formula & symmetry & method & result \\
\hline
ZnBaGeO & P4/nmm & r2SCAN+rVV10 & volume of the conventional unit cell 157.7 Å³; number of formula units Z 2 \\
SrIn2Al2 & Imm2 & PET-OMat-S (machine-learned potential) & volume of the conventional unit cell (10 atoms) 259.8 Å³ \\
Al₂Ga₅P₃Sb₄ & R3m & DFT-PBEsol & volume of the conventional unit cell (hexagonal axes) 1046 Å³; number of formula units Z 3 \\
AlAu₃Na₄ & I4/mcm & DFT-r2SCAN & volume of the conventional unit cell 698.9 Å³; number of atoms in the cell 32; volume per atom 21.84 Å³ \\
AlZn₂Nb & P4/mmm & DFT-r2SCAN & volume of the conventional unit cell (4 atoms) 60.08 Å³ \\
OsMo₄Ta₃Hf₄ & R3m & DFT-r2SCAN & volume of the conventional unit cell (hexagonal axes, Z = 3) 663.5 Å³; volume per atom 18.43 Å³ \\
HfCaO₃ & Im-3 & DFT-r2SCAN & volume of the conventional unit cell (40 atoms) 518.8 Å³ \\
Nb₄KSb₅O₁₈ & Cm & r2SCAN+rVV10 & volume of the conventional unit cell (56 atoms) 779.0 Å³ \\